DFT results

## SrCu2SiS4 in I-42m
r2SCAN results
largest longitudinal component of the piezoelectric stress tensor in any direction: 0.33 C m⁻²
highest longitudinal piezoelectric charge constant d: 5.1 pC/N
highest shear-mode piezoelectric charge coefficient: 8.9 pC/N
absolute value of the hydrostatic piezoelectric charge coefficient: 0.0 pC/N
largest longitudinal open-circuit electric field per unit uniaxial stress: 55.5 mV m/N
maximum thickness-mode electromechanical coupling coefficient k_t²: 1.0 %

## Ni2InTe in Pbcm
r2SCAN results
n(Ni 3d) per atom summed over filled states: 8.9
mean energy of the filled nickel 3d states measured from the Fermi level: -1.89 eV
n(In 5s) per atom summed over filled states: 1.3
mean energy of the filled indium 5s states measured from the Fermi level: -5.62 eV
n(In 5p) per atom summed over filled states: 2.1
mean energy of the filled indium 5p states measured from the Fermi level: -3.33 eV